DFT results

r2SCAN gives Cs2ZnO2 (Ibam) a unit-cell volume of 453.2 Å³, a number of atoms in the cell of 20 and a volume per atom of 22.66 Å³.
r2SCAN gives AuIn2 (I4/mcm) a unit-cell volume of 266.0 Å³ and a number of formula units Z of 4.
r2SCAN+rVV10 predicts that TlBi3 (Pm-3m) has a unit-cell volume of 123.2 Å³ and a number of atoms in the cell of 4.
HSE06+D3 predicts that C8H7SbO2 (P21) has a unit-cell volume of 441.4 Å³, a number of atoms in the cell of 36 and a volume per atom of 12.26 Å³.
r2SCAN predicts that zinc monosulfide (R3m) has a unit-cell volume (hexagonal axes, 96 atoms) of 1879 Å³.
r2SCAN gives Li2MgCl4 (Imma) a unit-cell volume (Z = 4) of 564.8 Å³.
r2SCAN gives AgSr2YS4 (Cmmm) a unit-cell volume of 397.8 Å³, a number of formula units Z of 2 and a volume per atom of 24.86 Å³.
r2SCAN+SOC predicts that YHf2Rh3 (P4/mmm) has a unit-cell volume (6 atoms) of 109.7 Å³.
r2SCANh predicts that Chevrel-phase MgMo3Se4 (P-1) has a unit-cell volume (Z = 2) of 332.6 Å³.
r2SCAN+rVV10 gives Hg2CdZnS4 (I-42m) a unit-cell volume (16 atoms) of 379.4 Å³.
MEAM (force field) gives PtCu (Amm2) a unit-cell volume of 57.54 Å³ and a number of atoms in the cell of 4.
PBEsol predicts that rhombohedral perovskite cesium triiodogermanate has a unit-cell volume (hexagonal axes, Z = 3) of 608.7 Å³.
r2SCAN+rVV10 predicts that La4Ni3Sb8 (I-42m) has a unit-cell volume of 770.7 Å³ and a number of formula units Z of 2.
r2SCAN+SOC predicts that Zr4CdGa (I422) has a unit-cell volume of 256.7 Å³ and a number of atoms in the cell of 12.
r2SCAN gives NaTaO2 (R3m) a unit-cell volume (hexagonal axes, 12 atoms) of 131.2 Å³ and a volume per atom of 10.93 Å³.
PBEsol gives CuCNS (P63mc) a unit-cell volume (8 atoms) of 132.8 Å³.
r2SCAN+D4 predicts that In6N4PAs (P3m1) has a unit-cell volume of 224.7 Å³ and a number of formula units Z of 1.
PBEsol predicts that tantalum(IV) carbide (P63mc) has a unit-cell volume (8 atoms) of 110.0 Å³ and a volume per atom of 13.75 Å³.
PBEsol predicts that defect chalcopyrite mercury gallium telluride has a unit-cell volume (Z = 2) of 438.7 Å³.
LDA predicts that SiGe (Fmmm) has a unit-cell volume of 354.4 Å³ and a number of formula units Z of 8.
r2SCAN gives Ni2Pd3Pt2 (C2/m) a unit-cell volume (14 atoms) of 196.8 Å³ and a volume per atom of 14.06 Å³.
r2SCAN predicts that EuPaS4 (I41/amd) has a unit-cell volume (Z = 4) of 560.4 Å³.
LDA gives YCuOSe (P4/nmm) a unit-cell volume (Z = 2) of 122.6 Å³.
HSE06 predicts that Ba15CuW7ReO40 (Cm) has a unit-cell volume (Z = 2) of 1957 Å³ and a volume per atom of 15.29 Å³.
r2SCAN+rVV10 gives CaGe2O5 (P-1) a unit-cell volume (Z = 2) of 179.7 Å³.
r2SCAN predicts that molybdenum triboride (R-3m) has a unit-cell volume (hexagonal axes, Z = 6) of 219.4 Å³.
r2SCAN gives tricopper silicide (P63/mmc) a unit-cell volume of 92.88 Å³ and a number of atoms in the cell of 8.
r2SCAN predicts that Ba2TiO3H (Immm) has a unit-cell volume of 213.6 Å³, a number of formula units Z of 2 and a volume per atom of 15.26 Å³.
PET-OMat-S (machine-learned potential) gives CaNi2Ga (P63/mmc) a unit-cell volume of 143.5 Å³, a number of formula units Z of 2 and a volume per atom of 17.93 Å³.
PBEsol predicts that Sr2Lu2Cu2SeS5 (Cm) has a unit-cell volume (24 atoms) of 494.5 Å³ and a volume per atom of 20.60 Å³.
PBEsol gives KH2N (P42/ncm) a unit-cell volume of 198.1 Å³ and a number of formula units Z of 4.
rVV10 predicts that Pb3Si4C3Ge4 (R3m) has a unit-cell volume (hexagonal axes) of 842.2 Å³ and a number of formula units Z of 3.